Mg₂RhAl₄Ge₂ (I4/mmm) / r²SCAN / bare intraband plasma frequency ħω_p 3.39 eV / minimum principal-axis bare plasma energy ħω_p,min 1.88 eV / lowest plasmon energy 15.97 eV / percentage of solar radiation absorbed by an opaque slab 49 % / visible light transmittance of a 10 nm film 14 % / spectral width of the indefinite-permittivity range 0.00 eV
AuInSe₂ (R3m), fixed TlInSe₂ cell / HSE06 / computed band gap Eg 0.00 eV